r²SCAN+D4 predicts that GaSiSe (P-3m1) (temperature: 300) has a lattice thermal conductivity in r2SCAN with dispersion forces at 300 K in the best direction of 41.1 W/(m K), a mean lattice thermal conductivity with one isotope of each element at 300 K by the Boltzmann equation in r2SCAN of 30.72 W/(m K), a share of the heat-carrying phonons' scattering that is by four-phonon collisions at 300 K by the Boltzmann equation in r2SCAN of 11.3 %, a free path beyond which half of the heat is carried at 300 K by the Boltzmann equation in r2SCAN of 189.6 nm, a lattice thermal conductivity along a at 300 K by the Boltzmann equation in r2SCAN of 41.11 W/(m K) and a lattice thermal conductivity along b at 300 K by the Boltzmann equation in r2SCAN of 41.11 W/(m K).